Simulation summary

Sc₃AlO₆ (Cmc2₁), at a temperature of 300 K | r²SCAN | phonon thermal conductivity in the a direction inside one 100 nm grain: 3.8 W/m-K | lattice thermal conductivity along the b axis within a single 100 nm grain: 2.8 W/m-K | c-axis lattice thermal conductivity of a single 100 nm grain: 4.6 W/m-K
gamma-yttrium disilicate (P2₁/c), at a temperature of 300 K | r²SCAN | phonon thermal conductivity in the a direction inside one 100 nm grain: 3.8 W/m-K | lattice thermal conductivity along the b axis within a single 100 nm grain: 3.8 W/m-K | c-axis lattice thermal conductivity of a single 100 nm grain: 4.3 W/m-K
Ca2Sb2O7 (Imma), at 300 K | r²SCAN | phonon thermal conductivity in the a direction inside one 100 nm grain: 2.4 W/m-K | lattice thermal conductivity along the b axis within a single 100 nm grain: 2.6 W/m-K | c-axis lattice thermal conductivity of a single 100 nm grain: 2.1 W/m-K
MnNbO₄ (C2/m), at a temperature of 300 K | r²SCAN+U | phonon thermal conductivity in the a direction inside one 100 nm grain: 5.5 W/m-K | lattice thermal conductivity along the b axis within a single 100 nm grain: 6.9 W/m-K | c-axis lattice thermal conductivity of a single 100 nm grain: 3.2 W/m-K
Cu4ZnFeGe2S8 (Amm2), at 300 K | r²SCAN | phonon thermal conductivity in the a direction inside one 100 nm grain: 3.8 W/m-K | lattice thermal conductivity along the b axis within a single 100 nm grain: 3.9 W/m-K | c-axis lattice thermal conductivity of a single 100 nm grain: 3.4 W/m-K
PdSb₂O₆ (P4₂/mnm), at a temperature of 300 K | r²SCAN | phonon thermal conductivity in the a direction inside one 100 nm grain: 14 W/m-K | lattice thermal conductivity along the b axis within a single 100 nm grain: 14 W/m-K | c-axis lattice thermal conductivity of a single 100 nm grain: 14 W/m-K
Sr₂MnTiO₆ (P4/mmm), at a temperature of 600 K | r²SCAN+U | phonon thermal conductivity in the a direction inside one 100 nm grain: 3.5 W/m-K | lattice thermal conductivity along the b axis within a single 100 nm grain: 3.5 W/m-K | c-axis lattice thermal conductivity of a single 100 nm grain: 4.3 W/m-K
InAlRuO₆ (P3̄1c), at a temperature of 300 K | r²SCAN (remark: metallic, and in good metals electrons carry most of the heat; the lattice part leaves out scattering by electrons, so may be too high) | phonon thermal conductivity in the a direction inside one 100 nm grain: 6.3 W/m-K | lattice thermal conductivity along the b axis within a single 100 nm grain: 6.3 W/m-K | c-axis lattice thermal conductivity of a single 100 nm grain: 5.2 W/m-K
Rb2CuCl4 (Cmce), at 300 K | r²SCAN+rVV10 | phonon thermal conductivity in the a direction inside one 100 nm grain: 0.50 W/m-K | lattice thermal conductivity along the b axis within a single 100 nm grain: 0.70 W/m-K | c-axis lattice thermal conductivity of a single 100 nm grain: 0.70 W/m-K
Ta2Ir2GaSb (I-42d), at 300 K | r²SCAN | phonon thermal conductivity in the a direction inside one 100 nm grain: 11 W/m-K | lattice thermal conductivity along the b axis within a single 100 nm grain: 11 W/m-K | c-axis lattice thermal conductivity of a single 100 nm grain: 9.2 W/m-K
CsCuS₄ (P2₁2₁2₁), at a temperature of 300 K | r²SCAN+rVV10 | phonon thermal conductivity in the a direction inside one 100 nm grain: 1.2 W/m-K | lattice thermal conductivity along the b axis within a single 100 nm grain: 0.45 W/m-K | c-axis lattice thermal conductivity of a single 100 nm grain: 0.41 W/m-K
Cu₂CdSiSeS₃ (Cm), at a temperature of 300 K | r²SCAN | phonon thermal conductivity in the a direction inside one 100 nm grain: 1.9 W/m-K | lattice thermal conductivity along the b axis within a single 100 nm grain: 1.9 W/m-K | c-axis lattice thermal conductivity of a single 100 nm grain: 1.6 W/m-K